Computed values

Task: estimate the r²SCAN result for LaCuSe2 (space group P21/c).
Answer: calculated band gap 1.20 eV

Experiment gives InP (F-43m) a band gap of 1.42 eV.
Q: What does HSE06@PBE give for indium phosphide (InP)?
A: The calculated band gap is 1.08 eV.